First-principles data

[r2SCAN+rVV10] monoclinic C₁₄H₁₈Cl₂N₂S₂ in P2₁/c: unit cell volume (76 atoms) = 829.2 Å³
[vdW-DF-C09] tetragonal PbSnNb₂O₆ (lead tin niobium oxide) in P4/mmm: unit cell volume = 132.4 Å³, number of atoms in the cell = 10
[LDA] CdHg3Se4 in I-42m: unit cell volume (16 atoms) = 447.7 Å³
[rev-vdW-DF2] CdCl2-type NiI2 in R-3m: unit cell volume (hexagonal axes, 9 atoms) = 252.2 Å³, volume per atom = 28.03 Å³
[PET-OMAD-S+D3(BJ) (machine-learned potential)] MgHgZn2Te4 in Fmm2: unit cell volume = 950.1 Å³, number of formula units Z = 4
[SevenNet-l3i5 (machine-learned potential)] SnF2 in P42/mnm: unit cell volume (6 atoms) = 117.0 Å³, volume per atom = 19.50 Å³
[r2SCAN] CeB2C in R-3m: unit cell volume (hexagonal axes) = 428.8 Å³, number of atoms in the cell = 36, volume per atom = 11.91 Å³
[PBE+U] In3CrMn2O9 in Cmcm: unit cell volume = 739.2 Å³, number of formula units Z = 4
[SevenNet-l3i5 (machine-learned potential)] HfZrN in P2/m: unit cell volume = 95.39 Å³, number of atoms in the cell = 6, volume per atom = 15.90 Å³
[r2SCAN+SOC] tetragonal Sc₄Sb₂PSe in P4/mmm: unit cell volume (8 atoms) = 180.7 Å³
[PBEsol] tetragonal Ru-Co-Al compound Ru₂CoAl₄ in P4/mmm: unit cell volume (Z = 1) = 97.87 Å³
[PBEsol] HfIr in P4/mmm: unit cell volume = 33.77 Å³, number of formula units Z = 1
[optB88-vdW] Bi2Te3-type diindium tritelluride in R-3m: unit cell volume (hexagonal axes) = 484.6 Å³, number of atoms in the cell = 15
[PBEsol] monoclinic Ga₄Al₃InAs₄Sb₄ in Cm: unit cell volume = 863.2 Å³, number of atoms in the cell = 32
[r2SCAN] orthorhombic potassium monoxide in Pnma: unit cell volume = 238.0 Å³, number of formula units Z = 4
[PET-OMAD-S (machine-learned potential)] Ga5Sb2AsSe3 in Pmm2: unit cell volume = 291.3 Å³, number of atoms in the cell = 11, volume per atom = 26.49 Å³
[non-SCC DFTB (tight binding)] γ-trisilicon tetranitride in Fd-3m: unit cell volume = 519.4 Å³, number of atoms in the cell = 56, volume per atom = 9.275 Å³
[HSE12s] tetragonal Cr-Co-Pt compound CrCoPt₂ in P4/mmm (remark: doubtful: the cell isn't fully relaxed): unit cell volume = 57.95 Å³, number of atoms in the cell = 4
[PBEsol] Zn3P2 in Pn-3m: unit cell volume (10 atoms) = 177.4 Å³
[SevenNet-0 (machine-learned potential)] orthorhombic W-Mo-Ru-Rh compound WMoRu₅Rh in Amm2: unit cell volume (16 atoms) = 230.6 Å³
[PBEsol] Rb4LiF5 in R-3m: unit cell volume (hexagonal axes, 30 atoms) = 571.5 Å³
[r2SCAN+rVV10] cubic Ag₂TiSnO₆ (silver titanium tin oxide) in Pn-3: unit cell volume (40 atoms) = 453.6 Å³
[r2SCAN] trigonal Ti₆CN in P-31c: unit cell volume = 225.6 Å³, number of atoms in the cell = 16
[HSE06] tetragonal Ta₂Ni₄Al₃Ge₃ (tantalum nickel aluminum germanide) in I4/mmm: unit cell volume (Z = 2) = 320.7 Å³, volume per atom = 13.36 Å³